r2SCAN run on Cu₅SnGe (space group P4/mmm, #123), 119Sn Mössbauer spectroscopy finished: Sn isomer shift δ (vs. CaSnO₃ or SnO₂) = 1.56 mm/s, ΔE_Q(Sn) = 0.80 mm/s, V_zz at the Sn nucleus = -9.70 ×10²¹ V/m², asymmetry parameter η of the Sn EFG tensor = 0.00
r2SCAN run on SrLa2SnO6 (space group R3), 119Sn Mössbauer spectrum finished: Sn isomer shift δ (vs. CaSnO₃ or SnO₂) = 0.16 mm/s, ΔE_Q(Sn) = -0.10 mm/s, V_zz at the Sn nucleus = 1.25 ×10²¹ V/m², asymmetry parameter η of the Sn EFG tensor = 0.00
r2SCAN run on Ca₂Ag₂Sn (space group C2/c, #15), 119Sn Mössbauer spectroscopy finished: Sn isomer shift δ (vs. CaSnO₃ or SnO₂) = 1.78 mm/s, ΔE_Q(Sn) = 0.19 mm/s, V_zz at the Sn nucleus = -2.22 ×10²¹ V/m², asymmetry parameter η of the Sn EFG tensor = 0.20
r2SCAN+rVV10 run on KInSnCl₆ (space group P312, #149), 119Sn Mössbauer spectroscopy finished: Sn isomer shift δ (vs. CaSnO₃ or SnO₂) = 4.42 mm/s, ΔE_Q(Sn) = -0.22 mm/s, V_zz at the Sn nucleus = 2.68 ×10²¹ V/m², asymmetry parameter η of the Sn EFG tensor = 0.00
r2SCAN run on Fr2CdSn (space group Cmcm), 119Sn Mössbauer spectrum finished: Sn isomer shift δ (vs. CaSnO₃ or SnO₂) = 2.11 mm/s, ΔE_Q(Sn) = 0.34 mm/s, V_zz at the Sn nucleus = -3.61 ×10²¹ V/m², asymmetry parameter η of the Sn EFG tensor = 0.96
r2SCAN run on La3Al4Sn2 (space group C2/m), 119Sn Mössbauer spectrum finished: Sn isomer shift δ (vs. CaSnO₃ or SnO₂) = 1.68 mm/s, ΔE_Q(Sn) = 0.53 mm/s, V_zz at the Sn nucleus = -6.43 ×10²¹ V/m², asymmetry parameter η of the Sn EFG tensor = 0.04
r2SCAN run on ScRhPdSn (space group F4̄3m, #216), 119Sn Mössbauer spectroscopy finished: Sn isomer shift δ (vs. CaSnO₃ or SnO₂) = 1.36 mm/s, ΔE_Q(Sn) = 0.00 mm/s
r2SCAN run on YNiCuSn₂ (space group I4̄m2, #119), 119Sn Mössbauer spectroscopy finished: Sn isomer shift δ (vs. CaSnO₃ or SnO₂) = 1.68 mm/s, ΔE_Q(Sn) = -0.91 mm/s, V_zz at the Sn nucleus = 10.7 ×10²¹ V/m², asymmetry parameter η of the Sn EFG tensor = 0.42